Calculated properties

Sr2WO5 (#15), (001) slab, terminated by a half layer of O, with Sr beneath by DFT-r2SCAN → surface relaxation Δz of the outer O atoms (relative to the slab center, outward positive) -0.01 Å